{"formula": "Al₅Cu₂Ni₃", "sg": "P4/mmm, tetragonal", "xc": "PET-OMat-S (machine-learned potential)", "volume of the conventional unit cell (Z = 1) [Å³]": 124.6}
{"formula": "Eu3Al2P4", "sg": "C2/c", "xc": "r2SCAN", "volume of the conventional unit cell (Z = 4) [Å³]": 847.4}
{"formula": "Mg2CdHgSe4", "sg": "I-4", "xc": "PBEsol", "volume of the conventional unit cell [Å³]": 437.1, "number of formula units Z": 2}
{"formula": "Zn₂Mg₃S₄Te", "sg": "P1, triclinic", "xc": "r2SCAN", "volume of the conventional unit cell [Å³]": 231.4, "number of formula units Z": 1}
{"formula": "SrRbH₂F", "sg": "P4/mmm, tetragonal", "xc": "LDA", "volume of the conventional unit cell [Å³]": 101.1, "number of formula units Z": 1, "volume per atom [Å³]": 20.22}
{"formula": "Pt₂ZnNb", "sg": "P4/mmm, tetragonal", "xc": "r2SCAN", "volume of the conventional unit cell [Å³]": 61.96, "number of formula units Z": 1}
{"formula": "C₁₀H₁₄N₈O₂", "sg": "P1̄, triclinic", "xc": "r2SCAN+rVV10", "volume of the conventional unit cell [Å³]": 284.9, "number of formula units Z": 1}
{"formula": "LiCaSb", "sg": "P63mc", "xc": "PBEsol", "volume of the conventional unit cell (6 atoms) [Å³]": 142.3}
{"formula": "InRhRuHf", "sg": "F4̄3m, cubic", "xc": "SG4", "volume of the conventional unit cell (Z = 4) [Å³]": 259.6}
{"formula": "copper metavanadate", "sg": "C2/c, monoclinic", "xc": "r2SCAN+U", "volume of the conventional unit cell [Å³]": 469.8, "number of atoms in the cell": 36}
{"formula": "InAg₂Zr", "sg": "F4̄3m, cubic", "xc": "PBEsol", "volume of the conventional unit cell [Å³]": 302.2, "number of atoms in the cell": 16}
{"formula": "WSn₂MgO₆", "sg": "R3, rhombohedral", "xc": "PBEsol", "volume of the conventional unit cell (hexagonal axes) [Å³]": 384.2, "number of atoms in the cell": 30, "volume per atom [Å³]": 12.81}
{"formula": "CdInYLa", "sg": "F4̄3m, cubic", "xc": "MACE-MPA-0 (machine-learned potential)", "volume of the conventional unit cell [Å³]": 458.3, "number of atoms in the cell": 16, "volume per atom [Å³]": 28.64}
{"formula": "Zn₅MnHf₆", "sg": "Immm, orthorhombic", "xc": "PBEsol", "volume of the conventional unit cell (Z = 2) [Å³]": 407.0, "volume per atom [Å³]": 16.96}
{"formula": "CuLiO₂", "sg": "P6₃mc, hexagonal", "xc": "r2SCAN", "volume of the conventional unit cell (8 atoms) [Å³]": 69.12, "volume per atom [Å³]": 8.640}
{"formula": "L21 InCu₂Lu", "xc": "PBEsol", "volume of the conventional unit cell (Z = 4) [Å³]": 268.1}
{"formula": "TiSi2", "sg": "Fm-3m", "xc": "r2SCAN", "volume of the conventional unit cell [Å³]": 208.2, "number of formula units Z": 4}
{"formula": "Cu₂YSi", "sg": "P6₃/mmc, hexagonal", "xc": "r2SCAN", "volume of the conventional unit cell (Z = 2) [Å³]": 132.3}
{"formula": "Rb(H2SeO3)(HSeO3)", "sg": "P212121", "xc": "BLYP", "volume of the conventional unit cell [Å³]": 785.3, "number of atoms in the cell": 48}
{"formula": "SnZrSe₄", "sg": "P1̄, triclinic", "xc": "rVV10", "remark": "doubtful: it relaxed to a cell whose proportions differ from the given one's by over 8%", "volume of the conventional unit cell [Å³]": 163.0, "number of atoms in the cell": 6}
{"formula": "Pb2Sn6Se7S", "sg": "Cm", "xc": "rev-vdW-DF2", "volume of the conventional unit cell [Å³]": 867.2, "number of formula units Z": 2}
{"formula": "In2AlSb3", "sg": "Imm2", "xc": "PBE+D3", "volume of the conventional unit cell (Z = 2) [Å³]": 404.1}
{"formula": "Bi₂In₂Au₇Ag", "sg": "C2/m, monoclinic", "xc": "r2SCAN", "volume of the conventional unit cell [Å³]": 531.8, "number of formula units Z": 2, "volume per atom [Å³]": 22.16}
{"formula": "Na2Sn2I3Br3", "sg": "R3", "xc": "r2SCAN+rVV10", "volume of the conventional unit cell (hexagonal axes) [Å³]": 1066, "number of formula units Z": 3}
{"formula": "AlZnRh₂", "sg": "Fm3̄m, cubic", "xc": "PET-OMat-S (machine-learned potential)", "volume of the conventional unit cell [Å³]": 217.9, "number of atoms in the cell": 16, "volume per atom [Å³]": 13.62}
{"formula": "GaTa₃BaN", "sg": "P2₁, monoclinic", "xc": "r2SCAN", "volume of the conventional unit cell [Å³]": 1583, "number of formula units Z": 12}
{"formula": "CoFe₂Mn", "sg": "Pmmm, orthorhombic", "xc": "PET-OMat-S (machine-learned potential)", "volume of the conventional unit cell [Å³]": 44.73, "number of atoms in the cell": 4}
{"formula": "Ni₂MoHfSi₈", "sg": "P2/m, monoclinic", "xc": "PET-OMat-S (machine-learned potential)", "volume of the conventional unit cell [Å³]": 181.2, "number of atoms in the cell": 12}
{"formula": "tetragonal rutile stannic oxide", "xc": "PET-OMat-S (machine-learned potential)", "volume of the conventional unit cell (6 atoms) [Å³]": 75.76}
{"formula": "WTiB₂", "sg": "Amm2, orthorhombic", "xc": "r2SCAN", "volume of the conventional unit cell (8 atoms) [Å³]": 81.92}
{"formula": "Ti3Ir2CoAl3", "sg": "P-62m", "xc": "mBEEF", "volume of the conventional unit cell [Å³]": 129.3, "number of atoms in the cell": 9}
{"formula": "2H-silicon carbide", "xc": "revPBE", "volume of the conventional unit cell (Z = 2) [Å³]": 42.38}